Mg2CoPt9 (space group P4/mmm) by r²SCAN -> volume 15 Å³/atom
AlGe2Si2As (space group Imm2, #44) by HSE -> computed band gap 1.2 eV
AuNi3Sr2Sb4 (space group C222, #21), As_{Sb} defect (site 1 of 3), 1 in 12 by GGA-PBEsol -> substitution energy -0.2 eV
In3MgBa2 (space group Cm, #8) by r²SCAN -> interband ε2 (0.5 eV) 27, interband ε2 (0.75 eV) 17, interband ε2 (1 eV) 20, interband ε2 (1.25 eV) 23, interband ε2 (1.5 eV) 28, interband ε2 (2 eV) 23
AgSnO5P (space group C2/c, #15), Cr_{Sn} defect by r2SCAN with HSE06 band edges (remark: further charges may be stable) -> transition level above valence band (0/-1) 1.53 eV, transition level below conduction band (0/-1) 1.66 eV
LiCaAs (space group I4/mmm, #139) by r²SCAN -> formation energy -1.1 eV/atom
monoclinic HfO2 (space group P2_1/c, #14), Ti_{Hf}-Si_{Hf} associate by HSE (remark: some electrons of Si_Hf–Ti_Hf(-3) may be the host's own; some electrons of Si_Hf(-2) may be the host's own) -> binding energy (positive if they attract) (Si_Hf(-2) + Ti_Hf(-1) → Si_Hf–Ti_Hf(-3)) -0.09 eV
CrTi3C2N2 (space group P3m1) by r²SCAN -> computed band gap 0.0 eV
ZnRbBrCl2 (space group P2_1/m, #11) by r2SCAN+rVV10 shifted to the HSE06 gap -> onset of direct absorption at 1 per μm 5.62 eV, computed onset above band gap 0.06 eV, onset of direct absorption at 10 per μm 6.18 eV, direct absorption at 589 nm 0.00 per μm, efficiency of an ideal solar cell 0.5 μm thick by direct absorption 0.0 %
Hf5GaLa3Se3S10 (space group C2/m, #12) by r²SCAN -> formation energy -1.9 eV/atom
Zn2Mn3Ge5 (space group P2_1/m, #11) by r²SCAN (remark: the magnetic order is undecided) -> largest atomic moment 3.39 μB, magnetisation 0.67 T, size of the spin polarisation at Fermi level 12 %, lead of parallel spins over the best other order 1 meV per magnetic atom
Mn2Pu (space group R-3m, #166) by r²SCAN -> permittivity at 633 nm (ε1) -5.8, permittivity at 633 nm (ε2) 26